Ag3SbS4 in No. 31, Na interstitial (Na_{i}) / a hydrogen-like model (on r2SCAN's band mass) (remark: a hydrogen-like estimate) / defect's donor level, below the conduction-band bottom: 0.02 eV / defect's deepest level, from the nearer band edge: 0.02 eV